Simulation summary

* CdZnTe2 (space group #156): bond-order (force field) unit cell volume 122.8 Å³, number of formula units Z 1
* Li2SnN2 (space group #164): r2SCAN unit cell volume (5 atoms) 49.95 Å³